Calculated properties

Task: estimate the r2SCAN result for the Ba-Ag-Al compound Ba12Ag6Al in Im-3, #204.
Answer: mean Bader basin volume (Ba) 38.8 Å³, mean Bader basin volume (Ag) 41.2 Å³ and mean Bader basin volume (Al) 68.8 Å³

Task: estimate the r2SCAN+rVV10 result for trigonal La2O3(01-11)/SrO(100).
Answer: work of separation 0.833 J/m², shortest distance across 2.37 Å and interface dipole 0.725 eV

Task: estimate the r2SCAN result for CrCmPoO6 in P-31c, #163.
Answer: mean Bader charge (Cr) 1.95 e, mean Bader charge (Cm) 2.27 e, mean Bader charge (Po) 2.83 e and mean Bader charge (O) -1.18 e

Q: What does r2SCAN+rVV10 with HSE06 band edges give for a F(Se) center in InAsSe3 in C2/m, #12 (Wyckoff position 4i (0.32, 0, 0.41), at the chemical potential limit that most favours the defect)?
A: The formation energy with Fermi level in mid gap is 0.15 eV.

Task: estimate the PBEsol result for Al3P2As in Imm2 (at 3 GPa).
Answer: lowest optical phonon at the zone centre (negative if imaginary) 100.3 cm⁻¹, mean lattice thermal conductivity at 300 K 40.40 W/(m K) and mean lattice thermal conductivity at 300 K with a single isotope of each element 40.40 W/(m K)

Task: estimate the r2SCAN result for PdAuBi in I4mm.
Answer: states at the Fermi level 0.36 per eV per atom

Task: estimate the r2SCAN result for amorphous Se60S30As10 (remark: a learned potential made the glass).
Answer: static dielectric constant 7.633

Task: estimate the r2SCAN result for Chevrel-phase Mo3Se4(01-12) (Se termination above Se and Mo).
Answer: outer atoms move out from slab middle (Se) 0.03 Å

Task: estimate the r2SCAN+rVV10 result for Ag2AsSe3 in P2_1/c, #14.
Answer: calculated band gap 0.45 eV

Q: What does r2SCAN give for the Ti-Cu compound TiCu2 in P6/mmm, #191 (remark: without LO-TO splitting)?
A: The highest zone-center phonon is 244 cm-1.

Task: estimate the r2SCAN result for KCoHfSe3 (potassium cobalt hafnium selenide) in P2_1/m, #11.
Answer: sizes of spin moments (with spin-orbit coupling, Co) 1.79 μB

Q: What does r2SCAN give for the Pd-Pt-Al compound Pd5Pt2Al in Pbam, #55?
A: The plasma frequency is 4.12 eV, the rms Fermi velocity is 3.00 ×10⁵ m/s, the resistivity times mean free path is 10.9 ×10⁻¹⁶ Ω m², the lowest plasma frequency is 3.47 eV, the highest plasma frequency is 4.88 eV and the resistivity times mean free path along best axis is 8.62 ×10⁻¹⁶ Ω m².

Q: What does r2SCAN and PBEsol+U give for CrO(SeO4) in P-1, #2?
A: The static dielectric constant is 20.7.

Q: What does HSE06 give for a B(Si) center in orthorhombic SiS2?
A: The transition level above valence band (0/-1) is 1.10 eV and the transition level below conduction band (0/-1) is 2.74 eV.

Task: estimate the r2SCAN result for the Ta-V compound TaV6 in I4/mmm, #139.
Answer: density 8.252 g/cm³, mean distance to the nearest neighbour 2.601 Å, lattice constant a 3.032 Å, lattice constant c 21.30 Å and mean distance from the V site to its 8 nearest neighbours 2.613 Å

Task: estimate the r2SCAN result for Bi2CuAlS5 (bismuth copper aluminum sulfide) in Cmc2_1, #36.
Answer: bulk modulus 28 GPa